{"formula": "Mn3FeAs4", "sg": "P2/m", "xc": "r2SCAN meta-GGA", "mean Mn Bader volume [Å³]": 11.4, "mean Fe Bader volume [Å³]": 11.6, "mean As Bader volume [Å³]": 22.0}
{"formula": "PrCuCd", "sg": "P-62m", "xc": "r2SCAN meta-GGA", "mean Pr Bader volume [Å³]": 22.5, "mean Cu Bader volume [Å³]": 20.8, "mean Cd Bader volume [Å³]": 24.5}
{"formula": "C2H4O", "sg": "P21/c", "xc": "r2SCAN+rVV10", "mean C Bader volume [Å³]": 9.4, "mean H Bader volume [Å³]": 6.1, "mean O Bader volume [Å³]": 14.3}
{"formula": "Fe5NiPt6", "sg": "Cmmm", "xc": "r2SCAN meta-GGA", "mean Fe Bader volume [Å³]": 9.9, "mean Ni Bader volume [Å³]": 10.4, "mean Pt Bader volume [Å³]": 17.6}
{"formula": "Na2LiVBr6", "sg": "R3", "xc": "r2SCAN+U+rVV10", "mean Na Bader volume [Å³]": 9.7, "mean Li Bader volume [Å³]": 4.0, "mean V Bader volume [Å³]": 10.4, "mean Br Bader volume [Å³]": 37.3}
{"formula": "NbCoAuZn", "sg": "P4mm", "xc": "r2SCAN meta-GGA", "mean Nb Bader volume [Å³]": 14.4, "mean Co Bader volume [Å³]": 13.3, "mean Au Bader volume [Å³]": 19.8, "mean Zn Bader volume [Å³]": 11.9}
{"formula": "Y3Ni2Sn7", "sg": "Cmmm", "xc": "r2SCAN meta-GGA", "mean Y Bader volume [Å³]": 17.7, "mean Ni Bader volume [Å³]": 16.2, "mean Sn Bader volume [Å³]": 27.5}
{"formula": "Sc4Zr2Sn3N3", "sg": "C2/c", "xc": "r2SCAN meta-GGA", "mean Sc Bader volume [Å³]": 10.7, "mean Zr Bader volume [Å³]": 14.8, "mean Sn Bader volume [Å³]": 29.9, "mean N Bader volume [Å³]": 14.2}
{"formula": "Ni6OF11", "sg": "P1", "xc": "r2SCAN+U", "mean Ni Bader volume [Å³]": 8.7, "mean O Bader volume [Å³]": 12.5, "mean F Bader volume [Å³]": 12.3}
{"formula": "Ti8Nb6Al", "sg": "R-3", "xc": "r2SCAN meta-GGA", "mean Ti Bader volume [Å³]": 13.9, "mean Nb Bader volume [Å³]": 22.0, "mean Al Bader volume [Å³]": 18.9}
{"formula": "SrNiPdO4", "sg": "Imma", "xc": "r2SCAN+U", "mean Sr Bader volume [Å³]": 18.1, "mean Ni Bader volume [Å³]": 10.1, "mean Pd Bader volume [Å³]": 11.7, "mean O Bader volume [Å³]": 12.8}
{"formula": "Fe3Ni4Rh", "sg": "Pmma", "xc": "r2SCAN meta-GGA", "mean Fe Bader volume [Å³]": 10.6, "mean Ni Bader volume [Å³]": 11.4, "mean Rh Bader volume [Å³]": 14.9}
{"formula": "mullite-type Bi2Fe4O9", "xc": "r2SCAN+U", "mean Bi Bader volume [Å³]": 21.7, "mean Fe Bader volume [Å³]": 8.6, "mean O Bader volume [Å³]": 14.2}
{"formula": "RaEuAgS3", "sg": "C2/m", "xc": "r2SCAN+rVV10", "mean Ag Bader volume [Å³]": 21.1, "mean Ra Bader volume [Å³]": 29.7, "mean Eu Bader volume [Å³]": 18.1, "mean S Bader volume [Å³]": 28.9}
{"formula": "BaPt2S3", "sg": "P4_12_12", "xc": "r2SCAN meta-GGA", "mean Ba Bader volume [Å³]": 28.2, "mean Pt Bader volume [Å³]": 22.5, "mean S Bader volume [Å³]": 23.5}
{"formula": "In(NH3)3Cl3", "sg": "P-1", "xc": "r2SCAN+rVV10", "mean In Bader volume [Å³]": 13.1, "mean N Bader volume [Å³]": 15.3, "mean H Bader volume [Å³]": 3.5, "mean Cl Bader volume [Å³]": 31.5}
{"formula": "Ce2ONCl", "sg": "P3m1", "xc": "r2SCAN meta-GGA", "mean Ce Bader volume [Å³]": 19.9, "mean O Bader volume [Å³]": 14.3, "mean N Bader volume [Å³]": 17.2, "mean Cl Bader volume [Å³]": 29.0}
{"formula": "Y2MnNi3P4", "sg": "P-4m2", "xc": "r2SCAN meta-GGA", "mean Y Bader volume [Å³]": 14.2, "mean Mn Bader volume [Å³]": 11.6, "mean Ni Bader volume [Å³]": 12.2, "mean P Bader volume [Å³]": 17.5}
{"formula": "RbLi2PbF5", "sg": "P4/mmm", "xc": "r2SCAN meta-GGA", "mean Rb Bader volume [Å³]": 22.8, "mean Li Bader volume [Å³]": 3.1, "mean Pb Bader volume [Å³]": 20.2, "mean F Bader volume [Å³]": 15.1}
{"formula": "MgZn2-type ErTc2", "xc": "r2SCAN meta-GGA", "mean Er Bader volume [Å³]": 14.9, "mean Tc Bader volume [Å³]": 19.5}
{"formula": "YbMn2Si2", "sg": "I4/mmm", "xc": "r2SCAN meta-GGA", "mean Yb Bader volume [Å³]": 15.5, "mean Mn Bader volume [Å³]": 13.7, "mean Si Bader volume [Å³]": 20.3}
{"formula": "LaRhTiO6", "sg": "C2", "xc": "r2SCAN meta-GGA", "mean La Bader volume [Å³]": 18.3, "mean Rh Bader volume [Å³]": 10.3, "mean Ti Bader volume [Å³]": 7.0, "mean O Bader volume [Å³]": 13.4}
{"formula": "Ca3Ir4Ga7", "sg": "C2/m", "xc": "r2SCAN meta-GGA", "mean Ca Bader volume [Å³]": 12.8, "mean Ir Bader volume [Å³]": 25.9, "mean Ga Bader volume [Å³]": 16.3}
{"formula": "ScHfCo2Al4", "sg": "Amm2", "xc": "r2SCAN meta-GGA", "mean Sc Bader volume [Å³]": 11.2, "mean Hf Bader volume [Å³]": 15.5, "mean Co Bader volume [Å³]": 26.4, "mean Al Bader volume [Å³]": 11.0}